DFT results

Crystal  Symmetry  Theory  Bulk/shear modulus ratio  Longitudinal sound velocity [km s⁻¹]  Transverse acoustic velocity [km s⁻¹]  Average sound velocity [km s⁻¹]  θD [K]  Minimum lattice thermal conductivity κ_min [W/mK]
orthorhombic AgLaBaTe₂S  Cmcm  r2SCAN+rVV10  1.71  3.64  2.09  2.32  220  0.44
Cs3ZnCl5  I4/mcm  r2SCAN+rVV10  1.74  2.87  1.64  1.82  169  0.33